Computed values

Task: estimate the PBE result for Hf3ZrSe8 [Pmm2, #25].
Answer: unit-cell volume 287.8 Å³ and number of formula units Z 1

Q: What does r2SCAN give for K2Y(CO3)(PO4) [P21/m, #11]?
A: The unit-cell volume is 399.4 Å³, the number of atoms in the cell is 24 and the volume per atom is 16.64 Å³.

Task: estimate the MACE-MPA-0 (machine-learned potential) result for Cu3Ni3Sn2 [Pm, #6].
Answer: unit-cell volume (8 atoms) 108.3 Å³

Q: What does r2SCAN give for Ti5Si2P2 [Cmce]?
A: The unit-cell volume is 537.8 Å³, the number of atoms in the cell is 36 and the volume per atom is 14.94 Å³.